Calculated properties

half-Heusler LiMgBi [F-43m] by PBEsol → V/N 25.6 Å^3/atom
paraelectric PbBi₂Ta₂O₉ by PBEsol → V/N 13.4 Å^3/atom